DFT results

r2SCAN gives MgHg2F6 (P42/mnm) a volume of the unit cell (Z = 2) of 261.7 Å³. SevenNet-0 (machine-learned potential) gives SmOF (R-3m) a volume of the unit cell (hexagonal axes) of 261.8 Å³ and a number of atoms in the cell of 18. PBEsol gives LaPd3Be2 (P6/mmm) a volume of the unit cell (6 atoms) of 91.32 Å³. r2SCAN predicts that PbIn2S4 (Pnma) has a volume of the unit cell (Z = 4) of 632.5 Å³ and a volume per atom of 22.59 Å³. N12 predicts that Ca2SeTe (P4/mmm) has a volume of the unit cell of 113.7 Å³ and a number of atoms in the cell of 4. r2SCAN predicts that PbTa2V2O11 (R-3m) has a volume of the unit cell (hexagonal axes, 48 atoms) of 723.8 Å³. LDA predicts that Sn2S (P63/mmc) has a volume of the unit cell of 137.3 Å³ and a number of atoms in the cell of 6. r2SCAN gives BaSr3 (Fm-3m) a volume of the unit cell of 924.9 Å³, a number of atoms in the cell of 16 and a volume per atom of 57.80 Å³. MACE-MPA-0 (machine-learned potential) predicts that Ga4Sb3As (P-43m) has a volume of the unit cell of 226.3 Å³ and a number of formula units Z of 1. PET-OMat-S (machine-learned potential) gives GaVGe2 (P3m1) a volume of the unit cell (12 atoms) of 221.6 Å³. PBE gives Nb5C4S (R3m) a volume of the unit cell (hexagonal axes) of 802.2 Å³, a number of atoms in the cell of 60 and a volume per atom of 13.37 Å³. r2SCAN gives NbRuAs (F-43m) a volume of the unit cell (Z = 4) of 209.1 Å³. AM05 gives Pb4HgS3Se2 (R3m) a volume of the unit cell (hexagonal axes) of 771.6 Å³, a number of atoms in the cell of 30 and a volume per atom of 25.72 Å³. PET-MAD-S 1.6 (machine-learned potential) predicts that HfZrO4 (I41/a) has a volume of the unit cell (24 atoms) of 268.8 Å³. r²SCAN+SOC predicts that Sr4Ir4CdInSi2 (I4mm) has a volume of the unit cell (24 atoms) of 586.0 Å³. PET-OMAD-S (machine-learned potential) predicts that Li7Zn (Fm-3m) has a volume of the unit cell of 563.3 Å³ and a number of atoms in the cell of 32. LDA predicts that Sn5Pb4Si (R3m) has a volume of the unit cell (hexagonal axes) of 993.6 Å³ and a number of formula units Z of 3. r2SCAN predicts that Cd9Zn2HgS12 (Cm) has a volume of the unit cell of 1173 Å³ and a number of atoms in the cell of 48. MACE-MPA-0 (machine-learned potential) gives Ga4SiGeSe2 (I-4) a volume of the unit cell of 385.2 Å³ and a number of atoms in the cell of 16. PET-OMat-S (machine-learned potential) predicts that FeB-type LaSi has a volume of the unit cell (Z = 4) of 205.2 Å³. r2SCAN predicts that Ca2Al3Ge (R-3m) has a volume of the unit cell (hexagonal axes) of 371.9 Å³ and a number of formula units Z of 3. r²SCAN+rVV10 predicts that Ni6InSn5 (R32) has a volume of the unit cell (hexagonal axes) of 606.4 Å³ and a number of atoms in the cell of 36. PET-OMat-S (machine-learned potential) gives LiTaO3 (Pnma) a volume of the unit cell (Z = 4) of 213.7 Å³. HSE06 gives Rb2CaCl2Br2 (I4/mmm) a volume of the unit cell (14 atoms) of 505.4 Å³. r²SCAN+rVV10 predicts that C26H48N2O4 (P-1) has a volume of the unit cell of 626.4 Å³, a number of atoms in the cell of 80 and a volume per atom of 7.830 Å³. PBEsol predicts that normal spinel MgAl2O4 has a volume of the unit cell of 537.2 Å³ and a number of atoms in the cell of 56. PBEsol gives MnNiO2 (I41/amd) a volume of the unit cell (Z = 4) of 151.5 Å³ and a volume per atom of 9.472 Å³. OFR2 predicts that ThMn2Co3 (P6/mmm) has a volume of the unit cell (6 atoms) of 85.44 Å³. GAM gives LaHS2 (P21/m) a volume of the unit cell of 185.2 Å³ and a number of formula units Z of 2. r2SCAN gives Sc7InN8 (Cmmm) a volume of the unit cell of 372.0 Å³, a number of formula units Z of 2 and a volume per atom of 11.62 Å³. r2SCAN predicts that zinc blende BSb has a volume of the unit cell (Z = 4) of 145.3 Å³ and a volume per atom of 18.16 Å³. MACE-MPA-0 (machine-learned potential) predicts that HfZrNi6 (P-6m2) has a volume of the unit cell of 104.7 Å³ and a number of atoms in the cell of 8.